At the r2SCAN+U level, MoTi3Sr4O12 (C2/m, #12) shows a unit-cell volume (40 atoms) of 488.4 Å³ and a volume per atom of 12.21 Å³.